## IrOs2O6 (P42/mnm)
r²SCAN results
remark: the magnetic order is undecided
net moment: 0.00 μB/formula unit

## hafnium cobalt nickel silicide HfCoNiSi$_{2}$ (I-4m2)
PBE results
remark: other calculations of this phase find no net moment
magnetic moment per formula unit: 0.67 μB

## Mn-Ni-Cu compound Mn$_{2}$NiCu (I4/mmm)
OFR2 results
net moment per formula unit: 0.00 μB

## Ti-Fe-Ru compound Ti$_{3}$FeRu$_{4}$ (P4/mmm)
r²SCAN results
total magnetic moment: 4.41 μB/formula unit

## Hf2Fe5GeB2 (P4/mbm)
r²SCAN results
magnetic moment per formula unit: 2.47 μB

## Ir2InGa (P4/mmm)
r²SCAN results
total spin moment per formula unit: 0.00 μB

## BaFeSiH$_{6}$ (P-6m2)
r²SCAN results
magnetic moment per formula unit: 0.00 μB

## CuGaTeS (Cc)
r²SCAN+rVV10 results
net moment per formula unit: 0.00 μB